Computed values

Task: estimate the r²SCAN0 result for CsIrS2 in R3m.
Answer: calculated band-gap energy 3.35 eV

Task: estimate the r²SCAN result for PbHg2MgS4 in I-4.
Answer: average high-frequency dielectric constant 6.450 and static refractive index n(0) averaged over directions 2.540